Simulation summary

r²SCAN predicts that monoclinic Sc2Ti2O7 [No. 12] has a total magnetic moment per formula unit of 0.00 μB.
GGA-PBE predicts that cubic Li4CoF7 [No. 216] (remark: doubtful; other calculations of this phase find no net moment) has a total spin moment per formula unit of 4.00 μB.
r²SCAN gives Ba2Co2O5 [I41/amd] a net moment of 0.00 μB/formula unit.
GGA-PBEsol gives tetragonal BaThW4Si4C2 [No. 123] a total spin moment per formula unit of 0.00 μB.
r²SCAN+rVV10 predicts that cubic ZnPd3P16F48 [No. 216] (remark: the magnetic order is undecided) has a total spin moment per formula unit of 2.00 μB.
r²SCAN gives ErMo5 [P4/mmm] (remark: another spin order may be lower) a magnetic moment of 2.92 μB per formula unit.
LDA (VWN) predicts that cubic CrIr2Ge [No. 225] (remark: another spin order may be lower) has a total spin moment per formula unit of 3.93 μB.
r²SCANh predicts that triclinic BiCu16Zn7GaGe7S32 [No. 1] has a total magnetic moment of 0.00 μB/formula unit.
r²SCAN+rVV10 predicts that monoclinic InVO2F4 [No. 11] has a net magnetic moment per formula unit of 0.00 μB.
r²SCAN gives rhombohedral NaCuSc2S4 [No. 160] a total spin moment of 0.00 μB per formula unit.
r²SCAN+U predicts that glaserite-type Na3Fe(PO4)2 has a total magnetic moment of 0.00 μB per formula unit.
optB86b-vdW predicts that orthorhombic tin monoxide [No. 64] has a magnetic moment of 0.00 μB per formula unit.
r²SCAN+U+rVV10 predicts that MnCl [P-3m1] has a total magnetic moment per formula unit of 0.00 μB.
TM predicts that rhombohedral KGdTe2 [No. 166] (remark: other calculations of this phase find no net moment) has a total spin moment of 7.0 μB/formula unit.
r²SCAN predicts that monoclinic MoPd2 [No. 12] has a total magnetic moment per formula unit of 0.00 μB.
r²SCAN+rVV10 predicts that monoclinic NaBiSe2 [No. 15] has a magnetic moment of 0.00 μB/formula unit.
r²SCAN+rVV10 predicts that LiBi3O8 [Cmmm] has a net magnetic moment per formula unit of 0.00 μB.
r²SCAN predicts that monoclinic zirconium tetrafluoride [No. 14] has a total magnetic moment per formula unit of 0.00 μB.
r²SCAN+rVV10 gives SrSc2O4 [Cmcm] a magnetic moment per formula unit of 0.00 μB.
r²SCAN gives orthorhombic Fe2PtB2 [No. 65] a net magnetic moment per formula unit of 0.00 μB.
r²SCAN predicts that monoclinic Na4PuO4 [No. 12] has a total magnetic moment of 0.00 μB per formula unit.
r²SCAN predicts that tetragonal Ca3Cu2O4F2 [No. 139] has a net moment of 0.00 μB per formula unit.
r²SCAN predicts that monoclinic Ti3Pt2Ga4 [No. 12] has a magnetic moment of 0.34 μB/formula unit.
rev-vdW-DF2 gives 3R-molybdenum diselenide a net magnetic moment of 0.00 μB per formula unit.